First-principles data

Ba3InAlSn2 [Imm2] by r2SCAN meta-GGA -> imaginary part of the interband dielectric function at 0.5 eV 4.0, imaginary part of the interband dielectric function at 0.75 eV 8.7, imaginary part of the interband dielectric function at 1 eV 10, imaginary part of the interband dielectric function at 1.25 eV 12, imaginary part of the interband dielectric function at 1.5 eV 12, imaginary part of the interband dielectric function at 2 eV 15
Sr$_{2}$(PO$_{4}$)Cl [#57] by r2SCAN meta-GGA -> electron effective mass m* 0.51 mₑ
lithium nitride [#191], +1% biaxial strain in the (0001) plane by HSE06 hybrid DFT -> calculated minimum direct band gap 2.201 eV
a-Zn$_{29.3}$Ge$_{10.9}$Ga$_{3.5}$O$_{56.3}$ by r2SCAN+rVV10 (remark: a learned potential made the glass; this method failed its lab check; its conductivities tend to be low) -> Allen–Feldman κ at 100 K 0.437 W/m-K, Allen–Feldman κ at 150 K 0.551 W/m-K, Allen–Feldman κ at 200 K 0.622 W/m-K, Allen–Feldman κ at 250 K 0.670 W/m-K, Allen–Feldman κ at 400 K 0.743 W/m-K, Allen–Feldman κ at 500 K 0.766 W/m-K